{"compound": "Fe3CoNi2P3", "space_group": "Amm2", "method": "PBEsol", "remark": "another spin order may be lower", "magnetic moment [μB/formula unit]": 4.64}
{"compound": "BaCu2SnTe4", "space_group": "Ama2, #40", "method": "r²SCAN+rVV10", "total spin moment [μB per formula unit]": 0.00}